Calculated properties

Calculations on Sb-121 Mossbauer data on InCrSbO₆ in P4₂nm, #102 with r²SCAN yield an isomer shift against InSb (Sb) of 7.95 mm/s, a quadrupole coupling (Sb) of -2.12 mm/s, a field gradient Vzz (Sb) of 4.84 ×10²¹ V/m² and a field gradient's asymmetry (Sb) of 0.21.
With r²SCAN, we obtain for Sb-121 Mossbauer data on magnesium palladium antimonide MgPd₆Sb₂ in C2/m, #12 an isomer shift against InSb (Sb) of 1.68 mm/s, a quadrupole coupling (Sb) of 2.05 mm/s, a field gradient Vzz (Sb) of -4.68 ×10²¹ V/m² and a field gradient's asymmetry (Sb) of 0.59.
Calculations on Sb-121 Mossbauer data on NiSbO₂ in R3̄m, #166 with r²SCAN yield an isomer shift against InSb (Sb) of -1.60 mm/s and a field gradient's asymmetry (Sb) of 0.00.
With r²SCAN+rVV10, we obtain for Sb-121 Mossbauer data on CsSb₄Cl₁₃ in I4̄, #82 an isomer shift against InSb (Sb) of -6.46 mm/s, a quadrupole coupling (Sb) of 10.71 mm/s, a field gradient Vzz (Sb) of -24.4 ×10²¹ V/m² and a field gradient's asymmetry (Sb) of 0.21.
With r²SCAN, we obtain for the 121Sb Mössbauer spectrum of MgZn2Sb2 in P-3m1 an isomer shift against InSb (Sb) of 0.95 mm/s, a quadrupole coupling (Sb) of -1.71 mm/s, a field gradient Vzz (Sb) of 3.89 ×10²¹ V/m² and a field gradient's asymmetry (Sb) of 0.00.
With r²SCAN, we obtain for the 121Sb Mössbauer spectrum of Ti2Pt2AlSb in I-42d an isomer shift against InSb (Sb) of 2.28 mm/s, a quadrupole coupling (Sb) of -0.42 mm/s, a field gradient Vzz (Sb) of 0.95 ×10²¹ V/m² and a field gradient's asymmetry (Sb) of 0.00.
With r²SCAN, we obtain for Sb-121 Mossbauer data on skutterudite cobalt triantimonide an isomer shift against InSb (Sb) of -0.62 mm/s, a quadrupole coupling (Sb) of 7.53 mm/s, a field gradient Vzz (Sb) of -17.2 ×10²¹ V/m² and a field gradient's asymmetry (Sb) of 0.64.
Calculations on Sb-121 Mossbauer data on La₃Sb₂Se in P3̄m1, #164 with r²SCAN+rVV10 yield an isomer shift against InSb (Sb) of 1.13 mm/s, a quadrupole coupling (Sb) of -0.55 mm/s, a field gradient Vzz (Sb) of 1.25 ×10²¹ V/m² and a field gradient's asymmetry (Sb) of 0.00.
Calculations on Sb-121 Mossbauer data on Sc₆Sb₂Te₃Se in C2/m, #12 with r²SCAN yield an isomer shift against InSb (Sb) of 1.59 mm/s, a quadrupole coupling (Sb) of -0.65 mm/s, a field gradient Vzz (Sb) of 1.47 ×10²¹ V/m² and a field gradient's asymmetry (Sb) of 0.23.